Density: calculated and measured

Nd2SnS5 (Pbam). Calculations give 5.32 g/cm³ with r2SCAN and 5.27 g/cm³ with PBE. Measurements give 5.504 g/cm³ (orthorhombic, from X-ray cell).

olivine-type Ca2SnS4. Calculations give 2.89 g/cm³ with r2SCANh, 2.89 g/cm³ with r2SCAN, 2.94 g/cm³ with r2SCAN+rVV10 and 2.87 g/cm³ with HSE06. Experiment gives 2.9256 g/cm³ (orthorhombic, calculated from X-ray cell).

Bi2Te3 (R-3m). Calculations give 7.9 g/cm³ with PBEsol, 7.2 g/cm³ with PBE, 6.98 g/cm³ with r2SCAN+rVV10, 7.904 g/cm³ with r2SCAN and 7.91 g/cm³ with PBE+D3(BJ). In the lab it is 7.86 g/cm³ (trigonal), 7.7 g/cm³ (tetradymite), 7.74 g/cm³ (hexagonal, 298 K) and 7.862 g/cm³ (tellurobismuthite, Bi2Te2S type, 298 K, X-ray diffraction).

epsilon-FeSi. Calculations give 6.36 g/cm³ with r2SCAN, 6.621 g/cm³ with HSE06, 6.518 g/cm³ with PBEsol, 6.69 g/cm³ with LDA and 6.335 g/cm³ with PBE. Experiment gives 6.1 g/cm³ and 6.17 g/cm³.

CsGeTaS5 (P-1). Calculations give 4.38 g/cm³ with r2SCAN+rVV10, 4.12 g/cm³ with r2SCAN and 3.922 g/cm³ with HSE06. Experiment gives 4.363 g/cm³ (triclinic, calculated from X-ray cell).

Ti2O(PO4)2·H2O (P21). Calculations give 3.09 g/cm³ with r2SCAN. Measurements give 3.1 g/cm³.

Cs2(UO2)2(SO4)3 (P-421m). Calculations give 4.73 g/cm³ with r2SCAN. Experiment gives 4.8 g/cm³ (X-ray density) and 4.74 g/cm³ (experimental density).

lorenzenite (Na2Ti2Si2O9). Calculations give 3.45 g/cm³ with r2SCAN, 3.44 g/cm³ with HSE06 and 3.44 g/cm³ with r2SCAN+U. Experiment gives 3.43 g/cm³ (ramsayite, mineral specific gravity) and 3.44 g/cm³ (lorenzenite, single crystal, natural crystal, possible trace La, Ce, Nd, single-crystal X-ray diffraction).

beta-PtI2 (P21/c). Calculations give 7.12 g/cm³ with r2SCAN, 7.836 g/cm³ with PBEsol, 7.78 g/cm³ with rev-vdW-DF2, 7.68 g/cm³ with r2SCAN+rVV10 and 7.48 g/cm³ with r2SCAN+D4. Experiment gives 7.65 g/cm³.

La5Si3 (I4/mcm). Calculations give 5.79 g/cm³ with PBE, 6.062 g/cm³ with PBEsol and 5.71 g/cm³ with r2SCAN. Experiment gives 5.828 g/cm³ (X-ray).

UB2O6 (C2/c). Calculations give 5.27 g/cm³ with r2SCAN+rVV10, 5.01 g/cm³ with r2SCAN+U, 5.02 g/cm³ with PBEsol, 5.03 g/cm³ with r2SCAN and 5.2 g/cm³ with HSE06+D3. In the lab it is 5.1 g/cm³ (calculated from X-ray cell, X-ray diffraction).

terlinguaite (Hg2OCl). Calculations give 8.58 g/cm³ with PBE, 9.05 g/cm³ with r2SCAN, 9.28 g/cm³ with r2SCAN+rVV10 and 8.92 g/cm³ with HSE06. Experiment gives 9.31 g/cm³ (terlinguaite, X-ray).

lanarkite (Pb2O(SO4)). Calculations give 6.95 g/cm³ with r2SCAN, 7.16 g/cm³ with r2SCAN+rVV10, 6.77 g/cm³ with HSE06, 7.03 g/cm³ with r2SCAN0 and 6.57 g/cm³ with PBE. Measurements give 6.92 g/cm³ (298 K), 7.02 g/cm³ and 7 g/cm³ (lanarkite, calculated from X-ray cell).

chlormanganokalite (K4MnCl6). Calculations give 2.35 g/cm³ with r2SCAN+U+rVV10 and 2.29 g/cm³ with r2SCAN. In the lab it is 2.31 g/cm³ (chloromanganokalite).

TiO2-II (Pbcn). Calculations give 4.33 g/cm³ with r2SCAN, 4.349 g/cm³ with PBEsol, 4.455 g/cm³ with LDA, 4.37 g/cm³ with HSE06 and 4.37 g/cm³ with r2SCANh. Experiment gives 4350 kg/m³, or 4.35 g/cm³ (α-PbO2 type, orthorhombic, theoretical (X-ray) density), 4.37 g/cm³ (srilankite), 4.329 g/cm³ (TiO2 II (α-PbO2 type)) and 4.33 g/cm³ (columbite TiO2-II).

ZnI2 (I41/acd). Calculations give 4.85 g/cm³ with r2SCAN+rVV10. Experiment gives 4.74 g/cm³ (298 K).